According to DFT-PBEsol, trigonal NbTi₃Sb₂P₂ (P3m1) has a unit-cell volume of 141.3 Å³ and a number of atoms in the cell of 8.
According to r2SCAN+D3(BJ), orthorhombic calcium silver copper nitride (Ca₄AgCuN₂) (Amm2) has a volume of the unit cell of 306.6 Å³ and a number of formula units Z of 2.
According to GFN1-xTB (tight binding), orthorhombic In₂Al₂P₃As (Cmm2) has a unit cell volume of 379.1 Å³ and a number of formula units Z of 2.
At the DFT-PBEsol level, NaCl-type indium(III) arsenide shows a volume of the unit cell (Z = 4) of 180.7 Å³.
At the DFT-HSE06 level, CsTl2LaF6 (P-3m1) shows a volume of the conventional unit cell of 219.4 Å³, a number of formula units Z of 1 and a volume per atom of 21.94 Å³.
According to r2SCAN+rVV10, Ge2BiSbS5 (R3m) has a conventional cell volume (hexagonal axes, Z = 3) of 631.7 Å³.
According to DFT-PBE, tetragonal TaSi₂ (tantalum disilicide) (I4/mmm) has a cell volume V of 88.57 Å³, a number of atoms in the cell of 6 and a volume per atom of 14.76 Å³.
At the DFT-PBEsol level, orthorhombic lutetium chromite (remark: not the ground state) shows a unit cell volume (20 atoms) of 209.0 Å³.